Computed values

With r2SCAN, we obtain for Cu as a dilute alloying solute in cubic VTi₃N₄ (space group Pm3̄m) (remark: it replaces V) a heat of solution at saturation of 1.62 eV and a change of volume of 0.2 Å³ per solute atom.
Calculations on tetragonal In₆Er₁₁Ge₄ (space group I4/mmm) with r2SCAN yield a volume of 24.7 Å³/atom.
With PET-OMat-S (machine-learned potential), we obtain for Mg3Rh2Au (space group Cmmm) a formation energy of -0.55 eV/atom.
With r²SCAN + spin-orbit coupling, we obtain for tetragonal Cd₂TeSe (space group I4̄2d) (remark: The undoped crystal's own electrons and holes change the coefficient by 10 μV/K or more up to 10¹⁸ per cm³ at 900 K, and the second set's often at heavier doping and lower temperature too. Those values hang on the gap, and on giving electrons and holes the same relaxation time. r2SCAN usually makes a gap too narrow. HSE06 gives these bands a gap of 1.27 eV) a undoped Seebeck coefficient with scattering by density of states (600 K) of -752 μV/K and a undoped Seebeck coefficient with scattering by density of states (900 K) of -495 μV/K.
With r²SCAN+rVV10, we obtain for rhombohedral InCsBrCl (space group R3m) an energy above hull of 127 meV/atom, a cohesive energy of 3.00 eV/atom and a density of 3.94 g/cm³.
With r2SCAN, we obtain for monoclinic Zn₄Au₃Ni₂ (space group C2/m) (remark: metallic, and in good metals electrons carry most of the heat) a bulk over shear modulus of 3.96, a longitudinal sound speed of 3.96 km/s, a transverse sound speed of 1.72 km/s, a mean sound speed of 1.94 km/s, a Debye temperature of 239 K and a minimum lattice thermal conductivity of 0.70 W/(m K).
With r2SCAN, we obtain for tetragonal In₅IrPr (space group P4/mmm) an interband ε2 (0.5 eV) of 35, an interband ε2 (0.75 eV) of 36, an interband ε2 (1 eV) of 31, an interband ε2 (1.25 eV) of 24, an interband ε2 (1.5 eV) of 21 and an interband ε2 (2 eV) of 23.
With optB88-vdW, we obtain for tetragonal Hf₄Sb₃AsBi₄ (space group I4mm) a formation energy of -0.09 eV/atom.
Calculations on monoclinic C₇H₁₃IO₅ (space group C2) with r²SCAN+rVV10 yield a formation energy of -0.44 eV/atom.
With HSE06, we obtain for C14H40Si6 (space group P-1) a calculated least direct gap of 6.06 eV and a calculated band gap with spin-orbit coupling of 6.06 eV.
With r2SCAN, we obtain for the (111) CsCl-type AlPd surface a work function of 4.53 eV.
Calculations on tetragonal Rh₅TiSc₄ (space group P4/mmm) with r2SCAN yield a wavelength (dip in reflectance) of 480 nm and a reflectance (dip in reflectance) of 35 %.
With r2SCAN, we obtain for orthorhombic GaNa₂RbO₃ (space group Cmcm) an electron mass (along c) of 0.35 m_e, an electron mass (along a) of 0.37 m_e and an electron mass (along b) of 0.40 m_e.
Calculations on orthorhombic Sn₂InCo (space group Aea2) with r2SCAN (remark: the magnetic order is undecided) yield a largest atomic moment of 0.55 μB, a magnetisation of 0.00 T, a size of the spin polarisation at Fermi level of 0.00 % and a lead of parallel spins over the best other order of -0.4 meV per magnetic atom.
Calculations on Li₂O(110) with a Co(0001) overlayer with r²SCAN+rVV10 yield a spacing of 2.21 Å.
With HSE06, we obtain for triclinic Cs₂Sb₂TeSe₃ (space group P1) a calculated band gap of 2.14 eV.
Calculations on hexagonal PbRbSb (space group P6₃mc) with r²SCAN+rVV10 yield a mean Bader basin volume (Rb) of 31.3 Å³, a mean Bader basin volume (Pb) of 42.2 Å³ and a mean Bader basin volume (Sb) of 45.6 Å³.
With HSE06 + spin-orbit coupling, we obtain for monoclinic TiZrSe₄ (space group P2/m) a undoped conductivity over relaxation time (300 K) of 0.018 ×10¹⁸ per Ω m s, a undoped conductivity over relaxation time (600 K) of 0.57 ×10¹⁸ per Ω m s and a undoped conductivity over relaxation time (900 K) of 2.5 ×10¹⁸ per Ω m s.
Calculations on cubic FeCaSrRaO₆ (space group F4̄3m) with HSE06 yield a net magnetic moment of 0.40 μB/atom.
With PET-OMat-S (machine-learned potential), we obtain for cubic GaFe (space group Pm3̄m) a longitudinal speed of sound in a polycrystal of 5.286 km/s, a transverse speed of sound in a polycrystal of 2.555 km/s and an elastic Debye temperature of 372.3 K.
Calculations on hexagonal AuAgCa₂P₂ (space group P6̄m2) with HSE06 yield a calculated band gap of 0.00 eV.
Calculations on orthorhombic In₄PtRhY₂ (space group Amm2) with r2SCAN (remark: metallic, and in good metals electrons carry most of the heat) yield a bulk over shear modulus of 2.66, a longitudinal sound speed of 4.07 km/s, a transverse sound speed of 2.04 km/s, a mean sound speed of 2.29 km/s, a Debye temperature of 244 K and a minimum lattice thermal conductivity of 0.58 W/(m K).
With r2SCAN, we obtain for tetragonal GaAg₂BSe₄ (space group I4̄) a formation energy of -0.33 eV/atom.
Calculations on tetragonal Zn₂CoZr₃ (space group P4/mmm) with PET-OMat-S (machine-learned potential) (remark: not the ground state) yield a lowest optical phonon at the zone centre (negative if imaginary) of 57.76 cm⁻¹.
Calculations on W2VS5Te (space group Cm) with HSE06+D3(BJ) yield a net magnetic moment of 0.11 μB/atom.
With r2SCAN, we obtain for rhombohedral TiHfCN (space group R3m) a quadrupole coupling size (N) of 0.146 MHz and a highest NQR line (N) of 0.110 MHz.
With r2SCAN, we obtain for tetragonal TiMg₂Sc₂ (space group I4/mmm) a bulk modulus of 53 GPa.
With r2SCAN, we obtain for orthorhombic In₂Au₃Sr₂ (space group Cmcm) a resistivity times mean free path along worst axis of 31.5 ×10⁻¹⁶ Ω m².
Calculations on monoclinic Cu₂Pd₃Hf₂ (space group C2/m) with r2SCAN yield a field gradient Vzz (Hf) of 5.80 ×10²¹ V/m², a field gradient's asymmetry (Hf) of 0.68, a quadrupole coupling size (Hf) of 472 MHz, a highest NQR line (Hf) of 96.2 MHz, a field gradient Vzz (Cu) of 1.61 ×10²¹ V/m² and a field gradient's asymmetry (Cu) of 0.64.
Calculations on tetragonal CuTc₂Zr₃ (space group P4/mmm) with r2SCAN yield a resistivity times mean free path along worst axis of 11.0 ×10⁻¹⁶ Ω m².
With HSE06, we obtain for GaAs (space group I4mm) a lowest optical phonon at the zone centre (negative if imaginary) of 152.2 cm⁻¹.
Calculations on Sc4Ru5Al (space group P4/mmm) with r2SCAN yield a hydrostatic bulk modulus of 158 GPa.